Computed values

Crystal; Space group; Method; Mean layer spacing [angstrom]
Cl₃LiZn; C2/m; HSE06+D3; 10.04
Cl₆MnRh; C2; r2SCAN+rVV10; 5.721